Crystal & Space group & Theory & Result & lab value \\
\hline
cubic MoH & #216 & r2SCAN & D$_{calc}$ 8.54 g/cm³; E$_{coh}$ 3.81 eV per atom; density of states at the Fermi level 0.39 per eV per atom & - \\
hexagonal Ti$_{2}$Zr & #191 & r2SCAN & D$_{calc}$ 5.35 g/cm³; E$_{coh}$ 4.98 eV per atom; density of states at the Fermi level 0.93 per eV per atom & - \\
triclinic GaOHF$_{2}$ & #1 & r2SCAN+rVV10 & D$_{calc}$ 4.45 g/cm³; energy relative to competing phases 19 meV atom⁻¹; E$_{coh}$ 4.26 eV per atom & - \\
cubic TaCeBaKO$_{6}$ & #216 & r2SCAN+rVV10 & D$_{calc}$ 6.55 g/cm³; energy relative to competing phases 17 meV atom⁻¹; E$_{coh}$ 6.54 eV per atom & - \\
tetragonal Mg$_{2}$Rb$_{3}$Cl$_{7}$ & #139 & r2SCAN+rVV10 & D$_{calc}$ 2.87 g/cm³; energy relative to competing phases -1 meV atom⁻¹; E$_{coh}$ 3.59 eV per atom & - \\
RhGe3P3 & R3m & r2SCAN & D$_{calc}$ 5.37 g/cm³; E$_{coh}$ 4.11 eV per atom & - \\
cubic Tc$_{2}$TiSi & #225 & r2SCAN & D$_{calc}$ 8.22 g/cm³; E$_{coh}$ 6.06 eV per atom; density of states at the Fermi level 0.95 per eV per atom & - \\
rhombohedral MgK$_{6}$Si$_{8}$ & #167 & r2SCAN & D$_{calc}$ 1.65 g/cm³; energy relative to competing phases 46 meV atom⁻¹; E$_{coh}$ 3.03 eV per atom & - \\
orthorhombic HfK$_{2}$Se$_{3}$ & #36 & PBE & D$_{calc}$ 4.09 g/cm³; energy relative to competing phases -125 meV atom⁻¹; E$_{coh}$ 4.02 eV per atom & - \\
monoclinic Fe$_{3}$CaO$_{6}$ & #12 & r2SCAN & D$_{calc}$ 4.17 g/cm³; energy relative to competing phases 116 meV atom⁻¹; E$_{coh}$ 5.18 eV per atom & - \\
Cu2As3P & P-1 & r2SCAN & D$_{calc}$ 5.74 g/cm³; E$_{coh}$ 3.32 eV per atom & - \\
Sr2SnCl6 & P-62m & r2SCAN+rVV10 & D$_{calc}$ 3.79 g/cm³; energy relative to competing phases 22 meV atom⁻¹; E$_{coh}$ 4.03 eV per atom & - \\
tetragonal Fe$_{2}$ThSi$_{2}$ & #139 & r2SCAN & D$_{calc}$ 8.08 g/cm³; energy relative to competing phases -44 meV atom⁻¹; E$_{coh}$ 5.46 eV per atom; density of states at the Fermi level 0.48 per eV per atom & - \\
LiRaSF & P4/nmm & r2SCAN & D$_{calc}$ 5.55 g/cm³; energy relative to competing phases 37 meV atom⁻¹; E$_{coh}$ 4.40 eV per atom & - \\
LiSi2BO6 & P21 & r2SCAN & D$_{calc}$ 2.50 g/cm³; energy relative to competing phases 33 meV atom⁻¹; E$_{coh}$ 6.23 eV per atom & - \\
CsCl-type AlIr & - & r2SCAN & D$_{calc}$ 13.54 g/cm³; energy relative to competing phases -130 meV atom⁻¹; density of states at the Fermi level 0.19 per eV per atom & density 13.709 g/cm³ (X-ray) \\
α-hexacelsian (barium aluminosilicate) & - & r2SCAN & D$_{calc}$ 3.28 g/cm³; energy relative to competing phases -47 meV atom⁻¹; E$_{coh}$ 6.45 eV per atom & BaAl2Si2O8 (celsian, C2/c): density 3.37 g/cm³ (from specific gravity) \\
orthorhombic NiUSi$_{3}$ & #65 & r2SCAN & D$_{calc}$ 7.73 g/cm³; energy relative to competing phases 12 meV atom⁻¹; E$_{coh}$ 5.34 eV per atom; density of states at the Fermi level 0.47 per eV per atom & - \\
Sc3NiC4 & Immm & BEEF-vdW & D$_{calc}$ 4.45 g/cm³; density of states at the Fermi level 0.28 per eV per atom & - \\
triclinic BaPdI$_{4}$O$_{12}$ & #1 & PBE & D$_{calc}$ 4.80 g/cm³; energy relative to competing phases -8 meV atom⁻¹; E$_{coh}$ 3.35 eV per atom & - \\
triclinic K$_{2}$Si$_{5}$S$_{11}$ & #1 & r2SCAN & D$_{calc}$ 2.25 g/cm³; energy relative to competing phases 40 meV atom⁻¹; E$_{coh}$ 4.12 eV per atom & - \\
tetragonal Ag$_{2}$Mg & #139 & r2SCAN & D$_{calc}$ 7.52 g/cm³; energy relative to competing phases 15 meV atom⁻¹; E$_{coh}$ 2.63 eV per atom; density of states at the Fermi level 0.29 per eV per atom & - \\
Mg3Ag4Sn & Im-3m & PBE & D$_{calc}$ 6.66 g/cm³; energy relative to competing phases 32 meV atom⁻¹; E$_{coh}$ 2.39 eV per atom; density of states at the Fermi level 0.29 per eV per atom & - \\
monoclinic Ti$_{2}$Sc$_{2}$S$_{7}$ & #12 & PBEsol & D$_{calc}$ 2.675 g/cm³; avg. NN distance r$_{NN}$ 2.334 Å; unit cell dimension a 7.412 Å; unit cell dimension b 10.96 Å; lattice parameter c 6.305 Å; angle between the a and c axes of the conventional cell 96.33 ° & - \\